{"compound": "CuLa4O10PtRa2", "space_group": "Cmmm, No. 65", "method": "DFT (r2SCAN)", "valence-band effective DOS at 300 K [per cm³]": 3.6e+20, "VB1–VB2 splitting in the spin channel of the VBM [eV]": 0.01, "energy offset to the valence-band maximum of the other spin channel [eV]": 0.06}